First-principles data

- a-As30Ga5Sb15Se50: r2SCAN+rVV10 (remark: a learned potential made the glass) phonon contribution to the entropy at 300 K 5.04 k_B per atom, zero-point energy (ZPE) 25.3 meV/atom
- a-Al0.7Si0.3O1.65: r2SCAN+rVV10 (remark: a learned potential made the glass) phonon contribution to the entropy at 300 K 1.61 k_B per atom, zero-point energy (ZPE) 95.4 meV/atom
- a-Ge8S56Se36: r2SCAN+rVV10 (remark: a learned potential made the glass) phonon contribution to the entropy at 300 K 4.40 k_B per atom, zero-point energy (ZPE) 36.1 meV/atom
- B10Co14Fe76 metallic glass: r²SCAN (remark: a learned potential made the glass; some cells are partly ordered) phonon contribution to the entropy at 300 K 3.24 k_B per atom, zero-point energy (ZPE) 42.7 meV/atom
- a-Al0.52P0.27B0.21O1.77: r2SCAN+rVV10 (remark: a learned potential made the glass) phonon contribution to the entropy at 300 K 1.66 k_B per atom, zero-point energy (ZPE) 105 meV/atom
- amorphous C79H21 at 2.171 g/cm³: r2SCAN+rVV10 (remark: a learned potential made the glass) phonon contribution to the entropy at 300 K 0.591 k_B per atom, zero-point energy (ZPE) 197 meV/atom
- a-C69N13O7Si11 (3.003 g/cm3): r2SCAN+rVV10 (remark: a learned potential made the glass; the glass is under strong stress; the alloy has partly unmixed) phonon contribution to the entropy at 300 K 0.767 k_B per atom, zero-point energy (ZPE) 152 meV/atom
- a-(CaO)0.575(Al2O3)0.277(SiO2)0.079(MgO)0.069: r2SCAN+rVV10 (remark: a learned potential made the glass) phonon contribution to the entropy at 300 K 2.08 k_B per atom, zero-point energy (ZPE) 77.6 meV/atom
- a-S0.7Ga0.3: r2SCAN+rVV10 (remark: a learned potential made the glass) phonon contribution to the entropy at 300 K 3.67 k_B per atom, zero-point energy (ZPE) 41.8 meV/atom
- amorphous Si54Al31P15 oxide: r2SCAN+rVV10 (remark: a learned potential made the glass) phonon contribution to the entropy at 300 K 1.73 k_B per atom, zero-point energy (ZPE) 102 meV/atom